According to r2SCAN+rVV10, Ca5SnBr6 in C2/m has a volume of the unit cell of 781.2 Å³ and a number of formula units Z of 2.

At the PET-MAD-S 1.6 (machine-learned potential) level, orthorhombic YZrAg2 in Amm2, No. 38 shows a unit cell volume (8 atoms) of 176.9 Å³.

According to DFT (PBE), MAX-phase Ti2GaC has a volume of the unit cell (8 atoms) of 110.5 Å³.

At the hybrid DFT (HSE06) level, trigonal LuInW2O8 in P-3m1, No. 164 shows a unit-cell volume (Z = 1) of 237.2 Å³ and a volume per atom of 19.76 Å³.

At the DFT (PBEsol) level, monoclinic CaMgYWO6 in Cm, No. 8 shows a unit cell volume of 247.2 Å³ and a number of formula units Z of 2.

According to MACE-MPA-0 (machine-learned potential), trigonal PtCu2 in P-3m1, No. 164 has a volume of the unit cell of 40.53 Å³ and a number of formula units Z of 1.

According to DFT (r2SCAN), cubic BaNpO3 in Pm-3m, No. 221 has a cell volume of 87.15 Å³ and a number of atoms in the cell of 5.

According to DFT (r2SCAN), CrB-type NbB in Cmcm has a volume of the unit cell of 91.34 Å³, a number of atoms in the cell of 8 and a volume per atom of 11.42 Å³.

At the optB88-vdW level, α-N in Pa-3, No. 205 shows a unit cell volume of 157.3 Å³ and a number of atoms in the cell of 8.

According to DFT (r2SCAN), Mo2OsB2 in Pnnm has a cell volume V (Z = 4) of 222.0 Å³.

At the r2SCAN+rVV10 level, monoclinic Cd3Zn2TeSe4 in Cm, No. 8 shows a unit cell volume of 540.2 Å³ and a number of atoms in the cell of 20.

At the DFT (r2SCAN) level, orthorhombic ScInS2Te in Imm2, No. 44 shows a conventional cell volume of 650.3 Å³ and a number of atoms in the cell of 20.

At the DFT (r2SCAN) level, orthorhombic HfTiGe2O8 in Cmm2, No. 35 shows a volume of the conventional unit cell of 249.4 Å³, a number of formula units Z of 2 and a volume per atom of 10.39 Å³.

At the MEAM (force field) level, tetragonal Fe4Ni5 in I4/mmm, No. 139 shows a volume of the unit cell of 205.8 Å³, a number of atoms in the cell of 18 and a volume per atom of 11.43 Å³.

At the DFT (r2SCAN) level, rhombohedral HfTiC2 in R-3m, No. 166 shows a unit cell volume (hexagonal axes) of 136.0 Å³, a number of atoms in the cell of 12 and a volume per atom of 11.33 Å³.

According to EAM (force field), orthorhombic Fe2Ni3Pt4 in Fmm2, No. 42 has a volume of the unit cell of 447.6 Å³ and a number of atoms in the cell of 36.

At the DFT (r2SCAN) level, orthorhombic Fe3Ni3Al2Si12 in Imm2, No. 44 shows a conventional cell volume of 510.4 Å³ and a number of formula units Z of 2.

At the DFT (r2SCAN) level, orthorhombic Ba2Au3Ga in Pmm2, No. 25 shows a unit cell volume of 169.1 Å³, a number of atoms in the cell of 6 and a volume per atom of 28.18 Å³.

At the PBE0 level, monoclinic CaNdNiTaO6 in Pc, No. 7 shows a unit cell volume of 241.0 Å³, a number of formula units Z of 2 and a volume per atom of 12.05 Å³.

At the RPBE level, monoclinic GePdNi2Si4 in Pm, No. 6 shows a volume of the unit cell of 123.2 Å³, a number of formula units Z of 1 and a volume per atom of 15.41 Å³.

At the CHGNet 0.3.0 (machine-learned potential) level, rutile NiF2 in P42/mnm, No. 136 (remark: not the ground state) shows a volume of the unit cell (6 atoms) of 69.24 Å³.

At the DFT (r2SCAN) level, tetragonal Y5Pd4Al in P4/mmm, No. 123 shows a unit-cell volume of 218.7 Å³, a number of formula units Z of 1 and a volume per atom of 21.87 Å³.

At the hybrid DFT (HSE06) level, trigonal Rb2Sn2AsBi in P3m1, No. 156 shows a unit cell volume (Z = 1) of 224.9 Å³ and a volume per atom of 37.48 Å³.

According to r2SCAN+rVV10, monoclinic Ga7AlSb4As4 in P2, No. 3 has a conventional cell volume of 406.1 Å³ and a number of atoms in the cell of 16.